Computed values

Ag2AlCu (space group Pmmm) was studied in LAK (remark: doubtful: it relaxed to a cell whose proportions differ from the given one's by over 8%), where its unit cell volume (4 atoms) equals 65.71 Å³.

Within r2SCAN meta-GGA, Mg6As (space group P21/m) is found to have a unit cell volume (Z = 8) of 1267 Å³ and a volume per atom of 22.63 Å³.

Within DFT (PBE), α-Al2O3 (space group R-3c) is found to have a unit cell volume (hexagonal axes, 30 atoms) of 265.1 Å³ and a volume per atom of 8.837 Å³.

Within r2SCAN+rVV10, CdHg3Te4 (space group P-43m) is found to have a unit cell volume of 278.1 Å³ and a number of formula units Z of 1.

BiGeSbTe4 (space group I-4m2) was studied in MACE-MPA-0 (machine-learned potential), where its unit cell volume (14 atoms) equals 464.8 Å³.

Within DFT (PBE), HfO3Zn (space group R3c) is found to have a unit cell volume (hexagonal axes, Z = 6) of 355.7 Å³.

Co2GePd2Si (space group P-6m2) was studied in DFT (PBE) (remark: not the ground state; doubtful), where its unit cell volume equals 79.90 Å³ and its number of formula units Z equals 1.

Ga3Ir (space group Pm-3n) was studied in DFT (PBE), where its unit cell volume equals 121.9 Å³ and its number of atoms in the cell equals 8.

Within r2SCAN meta-GGA, AlTa (space group P2_1/m) is found to have a unit cell volume of 66.24 Å³, a number of formula units Z of 2 and a volume per atom of 16.56 Å³.

Within DFT (PBEsol), MgV2O6 (space group C2/m) is found to have a unit cell volume (Z = 2) of 236.8 Å³.

Within DFT (PBEsol), GeMn2Ni (space group P4/mmm) is found to have a unit cell volume (Z = 1) of 46.79 Å³ and a volume per atom of 11.70 Å³.

Within r2SCAN meta-GGA, C4Co4PbSr (space group I422) is found to have a unit cell volume of 315.0 Å³ and a number of atoms in the cell of 20.

CsCl-type AuCs was studied in SevenNet-l3i5+D3(BJ) (machine-learned potential), where its unit cell volume equals 76.85 Å³ and its number of atoms in the cell equals 2.

Within r2SCAN meta-GGA, F6HgMgZn (space group P-31c) is found to have a unit cell volume of 232.7 Å³ and a number of formula units Z of 2.

Ti4InN (space group C2/m) was studied in r2SCAN meta-GGA, where its unit cell volume (12 atoms) equals 185.3 Å³.

Within PBEsol+U, AlBi2O6Ti (space group P4/mmm) is found to have a unit cell volume of 114.6 Å³ and a number of formula units Z of 1.